Pt<sub>3</sub>CeB in P4mm, #99
functional: r²SCAN
magnetic moment per atom: 0.18 μ_B/atom

ferroelectric lithium metaniobate, tin incorporated on the lithium sublattice (SnLi), 1 out of 8
functional: r²SCAN
calculated largest gap near E<sub>F</sub>: 1.972 eV
calculated electronic gap between occupied and empty levels: 0.000 eV
measured: undoped LiNbO3 (R3c): optical gap = 3.8 eV (single crystal, onset of fundamental absorption, approximate)

AlMn<sub>5</sub>V<sub>4</sub> in P4/m, #83
functional: r²SCAN
max. atomic moment: 2.96 Bohr magnetons
volume magnetization μ<sub>0M</sub>: 0.36 T
abs((N_↑ − N_↓)/(N_↑ + N_↓)) at E<sub>F</sub>: 42 %

La3Mg2Zn in P4/mmm
functional: r²SCAN
unsigned quadrupole coupling constant (QCC) of Zn: 0.437 MHz
highest NQR transition frequency for Zn: 0.131 MHz

CuAu-I ordered InGaAs2 in P-4m2, Ga vacancy, an ordered alloy
functional: HSE06
remark: v_Ga can rearrange into a lower defect; shallow levels aren't counted
highest charge state in which the defect is stable: -1 e
lowest charge at which the defect is stable: -3 e

Zn<sub>5</sub>Hg<sub>2</sub>S<sub>4</sub>Se<sub>3</sub> in R3m, #160
functional: LDA
calculated band gap E<sub>g</sub>: 0.00 eV

Cu<sub>3</sub>LaSr<sub>2</sub>O<sub>7</sub> in Pmmm, #47
functional: r²SCAN
formation energy from the elements: -2.04 eV atom⁻¹

CoPt7 in Fm-3m, +2% biaxial strain in the (001) plane, other dimensions held
functional: HSE06
remark: doubtful
magnetic moment per atom: 0.63 μ_B/atom

Cu2AsS3 in Cmc21
functional: r²SCAN
zz component of the Cu electric-field-gradient tensor in its principal axis system: 2.80 ×10²¹ V/m²
Cu-site field-gradient asymmetry parameter: 0.89
unsigned quadrupole coupling constant (QCC) of Cu: 14.9 MHz
highest NQR transition frequency for Cu: 8.37 MHz
zz component of the As electric-field-gradient tensor in its principal axis system: -15.6 ×10²¹ V/m²
As-site field-gradient asymmetry parameter: 0.20

HoTbCs<sub>2</sub>S<sub>4</sub> in P-3m1, #164
functional: r2SCAN+rVV10
average volume per atom: 28.4 Å^3/atom

CrGaSe3 in P-1, Al substituting for Ga, 1 in 6
functional: r2SCAN+rVV10
total spin moment per cell: 18 Bohr magnetons
maximum local spin moment: 3.048 Bohr magnetons

V<sub>3</sub>CrO<sub>8</sub> in Cm, #8
functional: r2SCAN+U
elastic constant C<sub>44</sub>: 56.5 GPa
elastic constant C<sub>55</sub>: 59.0 GPa
elastic constant C<sub>66</sub>: 56.4 GPa
elastic constant C<sub>15</sub>: 2.4 GPa
elastic constant C<sub>25</sub>: -1.6 GPa
elastic constant C<sub>35</sub>: 9.8 GPa

Bi<sub>2</sub>AgS<sub>3</sub>Cl in P2<sub>1</sub>/m, #11
functional: r2SCAN + SOC
remark: The undoped crystal's own electrons and holes change the coefficient by 10 μV/K or more up to 10¹⁸ per cm³ at 600 K and up to 10¹⁹ at 900 K, and the second set's often at heavier doping and lower temperature too. Those values hang on the gap, and on giving electrons and holes the same relaxation time. r2SCAN usually makes a gap too narrow. HSE06 gives these bands a gap of 1.16 eV
undoped electrical conductivity over relaxation time along the best-conducting direction at 600 K: 0.0087 ×10¹⁸ per Ω m s
undoped electrical conductivity over relaxation time along the best-conducting direction at 900 K: 0.19 ×10¹⁸ per Ω m s
σ/τ (no doping, second principal direction, T = 600 K): 0.0056 ×10¹⁸ per Ω m s
σ/τ (no doping, second principal direction, T = 900 K): 0.12 ×10¹⁸ per Ω m s
intrinsic conductivity per relaxation time σ/τ at 600 K along the least conductive axis: 0.0040 ×10¹⁸ per Ω m s
intrinsic conductivity per relaxation time σ/τ at 900 K along the least conductive axis: 0.079 ×10¹⁸ per Ω m s

Sc4FePd3 in P4/mmm
functional: r²SCAN
ρλ along the worst axis: 17.0 ×10⁻¹⁶ Ω m²
spin polarisation of the current: 36 %

Ir2PtGe4 in C2/m, (001) surface, 16.9 Å film
functional: SOGGA
remark: doubtful: it includes the strain energy of another functional's geometry
surface energy: 1.54 J/m^2

GaSr<sub>2</sub>SbAs in P2<sub>1</sub>/m, #11
functional: r2SCAN+rVV10
zz component of the Ga electric-field-gradient tensor in its principal axis system: -4.71 ×10²¹ V/m²
Ga-site field-gradient asymmetry parameter: 0.12
unsigned quadrupole coupling constant (QCC) of Ga: 19.5 MHz
highest NQR transition frequency for Ga: 9.76 MHz
zz component of the Sb electric-field-gradient tensor in its principal axis system: -15.5 ×10²¹ V/m²
Sb-site field-gradient asymmetry parameter: 0.96

CoFeLaB<sub>2</sub> in I-4m2, #119
functional: r²SCAN
zz component of the Co electric-field-gradient tensor in its principal axis system: 4.01 ×10²¹ V/m²
Co-site field-gradient asymmetry parameter: 0.00
unsigned quadrupole coupling constant (QCC) of Co: 40.8 MHz
highest NQR transition frequency for Co: 8.74 MHz
zz component of the B electric-field-gradient tensor in its principal axis system: 1.12 ×10²¹ V/m²
B-site field-gradient asymmetry parameter: 0.22

Mo<sub>2</sub>CrLiO<sub>8</sub> in P-1, #2
functional: r2SCAN+U
ω<sub>max</sub>: 1014 cm⁻¹
highest longitudinal-optic mode frequency at the Brillouin zone centre: 1009 cm⁻¹
mean phonon frequency: 400 cm⁻¹
Debye temperature from the mean phonon frequency: 767 K
width of the widest forbidden frequency range between phonon bands: 82 cm⁻¹
zero-point energy: 74.4 meV/atom

zinc-blende GeSi in F-43m
functional: HSE06+D3
calculated direct gap E<sub>g</sub>^dir: 2.86 eV
calculated band gap including spin-orbit coupling: 0.99 eV
D<sub>calc</sub>: 4.03 g cm⁻³
decomposition energy (negative if stable): 16 meV/atom
measured: Si0.5Ge0.5 (alloy, amorphous): optical gap = 1.43 eV (film, hydrogenated a-Si,Ge:H, about 50 at.% Ge, magnetron sputtered, Tauc plot)

InFe in P4/mmm, #123
functional: LDA
magnetic moment per atom: 0.90 μ_B/atom

Li2AgBiBr6 in R3, +3% biaxial strain in the (0001) plane
functional: PBEsol
lowest zone-center optical phonon frequency (negative if imaginary): 38.04 cm⁻¹
orientationally averaged electronic relative permittivity ε<sub>r</sub>,∞: 5.000
polarization-averaged long-wavelength refractive index: 2.236
n<sub>e</sub> − n<sub>o</sub>: -0.010

PtSSe in P3m1, #156, 2 GPa
functional: rVV10
lowest zone-center optical phonon frequency (negative if imaginary): 30.53 cm⁻¹

1T-PdSe2 in P-3m1
functional: rev-vdW-DF2
lowest zone-center optical phonon frequency (negative if imaginary): 119.1 cm⁻¹

Ti5RhSb2 in I4/mcm
functional: r2SCAN+DMFT at 600 K with a fixed double counting
minimum of the magnetic-ion character at the VBM and at the CBM (DMFT, 0 if gapless or if the gap is set by a wide band): 0.00 %

VW4Si10 in I4/mmm
functional: r²SCAN
T<sub>c</sub> using a Morel–Anderson pseudopotential μ* of 0.10: 0.00 K
T<sub>c</sub> using a Morel–Anderson pseudopotential μ* of 0.16: 0.00 K

RbF (100) [Fm-3m]/CdSe (100) [F-43m] stack
functional: r2SCAN+rVV10
ideal work of separation (W<sub>sep</sub>): 0.380 J/m^2
shortest film–substrate distance: 2.29 Å
dipole potential step across the interface: -1.96 eV

Cu<sub>6</sub>LaP<sub>2</sub> in P4/mmm, #123
functional: r²SCAN
real part of the dielectric function at 633 nm: -0.92
ε<sub>2</sub> at 633 nm: 15

inverse spinel magnesium indate in Imma, #74
functional: HSE06
calculated direct gap E<sub>g</sub>^dir: 2.97 eV
calculated band gap including spin-orbit coupling: 2.97 eV

AlAgYLa in F-43m, #216
functional: r²SCAN
imaginary part of the interband dielectric function at 3 eV: 12
imaginary part of the interband dielectric function at 5 eV: 7.8

AgTeSe in R3m, #160
functional: r2SCAN+rVV10
remark: metallic, and in good metals electrons carry most of the heat
bulk-to-shear modulus ratio: 5.69
longitudinal sound velocity v<sub>L</sub>: 3.24 km s⁻¹
S-wave velocity V<sub>S</sub>: 1.22 km s⁻¹
average sound speed v<sub>avg</sub>: 1.39 km s⁻¹
Debye temperature (Θ<sub>D</sub>): 137 K
minimum phonon thermal conductivity: 0.35 W/m·K

In<sub>5</sub>Ni<sub>2</sub>Ca in Immm, #71
functional: r²SCAN
intraband plasma frequency: 4.53 eV
rms Fermi velocity ⟨v_F²⟩^(1/2): 7.36 ×10⁵ m/s
ρλ: 18.9 ×10⁻¹⁶ Ω m²
ħω_p,min: 4.07 eV
Drude plasma energy (maximum over directions): 4.94 eV
figure of merit ρλ along the optimal transport axis: 15.8 ×10⁻¹⁶ Ω m²

Al<sub>5</sub>Sr<sub>5</sub>Si in P-6m2, #187
functional: r²SCAN
imaginary part of the interband dielectric function at 0.5 eV: 23
imaginary part of the interband dielectric function at 0.75 eV: 19
imaginary part of the interband dielectric function at 1 eV: 23
imaginary part of the interband dielectric function at 1.25 eV: 30
imaginary part of the interband dielectric function at 1.5 eV: 24
imaginary part of the interband dielectric function at 2 eV: 21